Simulation summary

Crystal & Space group & System & measured & Functional & Remark & Result \\
\hline
K4Mn3F12 & I4_1/amd & - & - & r2SCAN+U & - & antiferromagnetic-to-paramagnetic transition temperature 117 K; T_MFA 207 K; Weiss constant θ -33 K; magnon bandwidth 37 meV; largest spin-wave velocity 5.4 km s⁻¹ \\
Y5Cu2Bi & I4/mcm & - & - & r²SCAN & - & D(E_F) with spin-orbit interaction 0.95 per eV per atom \\
CaEuRh2Sn4 & Amm2 & - & - & r²SCAN & - & n(Eu 5d) per atom summed over filled states 1.9; DOS-weighted average of E − E_F over occupied Eu 5d states -3.18 eV; n(Eu 4f) per atom summed over filled states 6.8; DOS-weighted average of E − E_F over occupied Eu 4f states -0.32 eV; n(Rh 4d) per atom summed over filled states 8.5; DOS-weighted average of E − E_F over occupied Rh 4d states -2.46 eV \\
Ag2Cu(SO4)F2 & Cm & start: HSE06 & - & derived from spin-polarised G₀W₀@HSE06 & - & band gap increase from HSE06 to G0W0 1.94 eV \\
Fm-3m NdS(100) on Pnma TiSi(110) & - & - & - & r2SCAN+rVV10 & - & work of interfacial separation 1.54 J/m²; shortest nearest-neighbor distance across the interface 2.47 angstrom; work function of NdS minus that of TiSi -1.66 eV \\
VW2Si6 & I4/mmm & (110)-oriented surface, film 4.5 angstroms in thickness & - & vdW-DF3-opt1 & - & density of electronic states g(E) within roughly 0.2 eV on either side of the Fermi level 0.866 states/eV per atom \\
Sr4O(SeO3)Se2 & Pm & - & - & r²SCAN & - & stiffness matrix element C11 108 GPa; stiffness matrix element C12 29.1 GPa; stiffness matrix element C13 27.9 GPa; stiffness matrix element C22 87.3 GPa; stiffness matrix element C23 46.1 GPa; stiffness matrix element C33 65.7 GPa \\
NdCrO4 & I41/amd & - & - & r2SCAN+U & - & n(Nd 5d) per atom summed over filled states 1.1; DOS-weighted average of E − E_VBM over occupied Nd 5d states -4.65 eV; n(Cr 3d) per atom summed over filled states 3.9; DOS-weighted average of E − E_VBM over occupied Cr 3d states -5.08 eV; n(O 2p) per atom summed over filled states 4.8; DOS-weighted average of E − E_VBM over occupied O 2p states -4.06 eV \\
La2Fe2C2N & C2/m & - & - & r²SCAN & - & n(C 2p) per atom summed over filled states 3.3; DOS-weighted average of E − E_F over occupied C 2p states -3.24 eV; n(N 2p) per atom summed over filled states 4.0; DOS-weighted average of E − E_F over occupied N 2p states -4.40 eV \\
HfPt3B & Pm-3m & - & - & GGA-PBEsol & without LO-TO splitting & highest Γ-point phonon frequency 507 cm-1 \\
CoV3(PO4)4 & P1 & - & - & r2SCAN+U & - & electron DOS mass m_de 3.4 mₑ; effective density of states at the conduction band edge at 300 K 1.6e+20 cm⁻³; gap to the next-higher conduction band in the same spin channel 0.32 eV; opposite-spin CB edge relative to the overall CB minimum 1.05 eV; m_h 7.5 mₑ; DOS effective mass m*_DOS (holes) 5.6 mₑ \\
LaAuZn2 & F-43m & 197Au Mössbauer parameters & - & r²SCAN & - & Au quadrupole splitting 0.00 mm/s \\
Ca3Ru2Ge4 & C2/m & - & - & r²SCAN & - & stiffness matrix element C11 96.4 GPa; stiffness matrix element C12 55.4 GPa; stiffness matrix element C13 41.0 GPa; stiffness matrix element C22 131 GPa; stiffness matrix element C23 46.1 GPa; stiffness matrix element C33 156 GPa \\
MgAu2 & C2/m & - & - & r²SCAN & - & imaginary part of the interband dielectric function at 3 eV 4.8; imaginary part of the interband dielectric function at 5 eV 3.9 \\
LaCeMg2Hg4 & R-3m & - & - & r²SCAN & - & Drude plasma frequency 4.69 eV; rms Fermi velocity ⟨v_F²⟩^(1/2) 6.85 ×10⁵ m/s; ρ_0λ product 15.8 ×10⁻¹⁶ Ω m²; plasma frequency along the direction where it is lowest 4.67 eV; maximum plasma frequency 4.69 eV; product of resistivity and electron mean free path along the most favourable axis 15.8 ×10⁻¹⁶ Ω m² \\
Ba3Pt2Zn & Pnma & - & - & r²SCAN & - & D(E_F) with spin-orbit interaction 0.48 per eV per atom \\
La5Co2Cu & I4/mcm & - & - & r²SCAN & - & n(La 5d) per atom summed over filled states 2.4; DOS-weighted average of E − E_F over occupied La 5d states -1.57 eV; n(La 4f) per atom summed over filled states 0.2; DOS-weighted average of E − E_F over occupied La 4f states -1.15 eV; n(Co 3d) per atom summed over filled states 7.9; DOS-weighted average of E − E_F over occupied Co 3d states -1.68 eV \\
Sr2CaTeO6 & P21/c & at 600 K & - & r²SCAN & - & lattice thermal conductivity κ_L 1.5 W/m·K; isotopically pure lattice thermal conductivity 1.5 W/m·K; phonon thermal conductivity for a grain size of 100 nm 1.3 W/m·K; phonon thermal diffusivity D_ph 0.54 mm²/s; isochoric heat capacity per unit volume 2.78 MJ/(m³ K); heat-capacity-weighted relative anharmonic linewidth (% of phonon frequency) 5.8 \\
B19 TiPd & Pmma & Co substituting for Pd, 12.5% Co & - & r²SCAN & - & lattice constant a 4.504 angstrom; lattice constant b 2.789 angstrom; cell length c 4.825 angstrom; mean dopant-site bond length (CN = 12) 2.711 angstrom; change in cell volume per atom -1.851 % \\
K2AlF5·H2O & Cmcm & - & - & r2SCAN shifted to the HSE06 gap & - & refractive index n (λ → ∞) 1.40; electronic dielectric constant 1.95; real part of the complex refractive index at 589 nm 1.40; optical anisotropy Δn in the long-wavelength limit 0.012; birefringence at 589 nm 0.012; ν_d 120 \\
Rb2NpO4 & I4/mmm & - & - & r2SCAN+rVV10 & - & volume 18.3 Å3/atom \\
c-In2O3 & - & complex of an Al atom occupying an In lattice site and a Ga atom occupying an In lattice site & - & HSE & - & total magnetization for charge state q = +1 1 Bohr magnetons; total magnetization for charge state q = 0 0 Bohr magnetons \\
La2PdSb2 & P6_3mc & - & - & r2SCAN+rVV10 & - & n(La 5d) per atom summed over filled states 2.0; DOS-weighted average of E − E_F over occupied La 5d states -2.53 eV; n(La 4f) per atom summed over filled states 0.2; DOS-weighted average of E − E_F over occupied La 4f states -1.72 eV; n(Pd 4d) per atom summed over filled states 9.4; DOS-weighted average of E − E_F over occupied Pd 4d states -3.15 eV \\
YOsH5 & Cmcm & - & - & r2SCAN shifted to the HSE06 gap & - & refractive index n (λ → ∞) 2.69; electronic dielectric constant 7.23; real part of the complex refractive index at 589 nm 2.92; optical anisotropy Δn in the long-wavelength limit 0.249; birefringence at 589 nm 0.481; absorption threshold for vertical transitions at α = 1 μm⁻¹ 2.62 eV \\
Rb2BeGeBr6 & R3 & - & - & r2SCAN+rVV10 shifted to the HSE06 gap & - & absorption threshold for vertical transitions at α = 1 μm⁻¹ 3.96 eV; calculated absorption onset relative to the band gap 0.24 eV; absorption threshold for vertical transitions at α = 10 μm⁻¹ 4.16 eV; coefficient of direct absorption for 589 nm light 0.00 per μm; maximum theoretical PV efficiency for a 0.5-micrometer-thick absorber (direct absorption only) 0.0 % \\
LiMgIrO4 & Imma & - & - & r²SCAN & - & elastic shear modulus 57.3 GPa; elastic modulus 145 GPa; Poisson's ratio σ 0.27; mass density 6.22 g cm⁻³; K 102 GPa; universal anisotropy index A^U 0.51 \\
Sr3CaCu4O8 & Pmmm & (111)-oriented surface, outermost layer a half layer of SrO, subsurface CuO, SrO, CuO and CaO & - & r²SCAN & - & change in distance of the outermost O atoms from the slab midplane on relaxation 0.05 angstrom; change in distance of the outermost Sr atoms from the slab midplane on relaxation 0.01 angstrom \\
TiRh2Al5 & Cm & +1.6% uniaxial strain along [001] & - & HSE03+SOC & - & calculated band-gap energy 0.00 eV \\
rock-salt ThC & Fm-3m & - & band gap = 0 eV (a metal, no gap) & r²SCAN & - & calculated band-gap energy 0.00 eV \\
MnFePt2Ni4 & Pmm2 & +1.6% biaxial strain parallel to (001) & - & BEEF-vdW & - & net spin moment 1.23 Bohr magnetons per atom \\
ZrSi2 & Cmcm & dilute-limit Ni incorporation & - & r²SCAN & it replaces Si & solution enthalpy at the solid solubility limit 1.20 eV; solute misfit volume -0.8 Å³ per solute atom \\
Ca2Zn2As3 & C2/m & - & - & r2SCAN with spin–orbit coupling & The undoped crystal's own electrons and holes change the coefficient by 10 μV/K or more up to 10¹⁸ per cm³ at 600 K and up to 10¹⁹ at 900 K, and the second set's often at heavier doping and lower temperature too. Those values hang on the gap, and on giving electrons and holes the same relaxation time. r2SCAN usually makes a gap too narrow. HSE06 gives these bands a gap of 0.80 eV & intrinsic thermopower at 300 K -71 uV/K; intrinsic thermopower at 600 K 19 uV/K; intrinsic thermopower at 900 K 59 uV/K \\